Task: estimate the r2SCAN result for MgHf2Ni9 (space group P4/mmm, no. 123).
Answer: DOS at the Fermi level (SOC included) 0.40 per eV per atom and cohesive energy including spin-orbit coupling 4.91 eV per atom